| formula | space group | functional | result |
|---|---|---|---|
| MgNb$_2$Rh$_3$Bi$_3$ | Cc | DFT (r2SCAN) | shortest Nb–Rh bond length 2.60 Å; shortest Rh–Bi bond length 2.68 Å; shortest Mg–Rh bond length 2.80 Å |
| rubidium neodymium uranium sulfide (Rb2Nd2US6) | C2/m | r2SCAN+rVV10 | shortest U–S bond length 2.71 Å; shortest Nd–S bond length 2.83 Å; shortest Rb–S bond length 3.35 Å |
| Au5Zn3 | Cmmm | DFT (r2SCAN) | shortest Au–Zn bond length 2.61 Å; nearest-neighbour Au–Au distance 2.78 Å |
| ordered Rb0.5K1.5InI3 | C2/m, #12 | r2SCAN+rVV10 | shortest K–I bond length 3.45 Å; shortest In–I bond length 3.47 Å; shortest Rb–I bond length 3.58 Å |
| RbPuVS$_4$ | P2$_1$/m | r2SCAN+rVV10 | shortest V–S bond length 2.16 Å; shortest Pu–S bond length 2.81 Å; shortest Rb–S bond length 3.26 Å |
| HgZnO$_2$ | I$\bar{4}$2d | DFT (r2SCAN) | shortest Zn–O bond length 1.96 Å; shortest Hg–O bond length 2.28 Å |
| YAG (Y$_3$Al$_5$O$_{12}$) | - | DFT (r2SCAN) | shortest Al–O bond length 1.77 Å; shortest Y–O bond length 2.31 Å |
| YNi$_5$Ge$_3$ | Pnma | DFT (r2SCAN) | shortest Ni–Ge bond length 2.30 Å; shortest Y–Ge bond length 2.95 Å |
| CaMg2Br6 | C2/m | r2SCAN+rVV10 | shortest Mg–Br bond length 2.66 Å; shortest Ca–Br bond length 2.85 Å |
| Nd$_2$Br$_5$ | P2$_1$/m | r2SCAN+rVV10 | shortest Nd–Br bond length 2.95 Å |
| NbPt$_2$Cu | I4/mmm | DFT (r2SCAN) | shortest Nb–Pt bond length 2.75 Å; shortest Pt–Cu bond length 2.75 Å |
| SrZnSb$_2$ | Pnma | r2SCAN+rVV10 | shortest Zn–Sb bond length 2.74 Å; nearest-neighbour Sb–Sb distance 2.92 Å; shortest Sr–Sb bond length 3.40 Å |